r²SCAN run on CaCu5-type ThIr5 finished: shear modulus G = 105 GPa, elastic modulus (E) = 278 GPa
r²SCAN run on LiTeO2Br (#11) finished: shear modulus G = 18 GPa, elastic modulus (E) = 46 GPa